crystal & space group & functional & electron mass (along b) [m_e] & electron mass (at 8° from a) [m_e] & electron mass (at 8° from the normal to the ab plane) [m_e] \\
\hline
monoclinic KScSiSe₄ & P2₁/m & r2SCAN+rVV10 & 0.66 & 1.3 & 12 \\